First-principles data

| crystal | symmetry | case | functional | bulk elastic modulus [GPa] |
|---|---|---|---|---|
| AuSnSb | P213 | no spin | r2SCAN+rVV10 | 84 |
| Ni3Pt2 | R-3m | - | r2SCAN | 223 |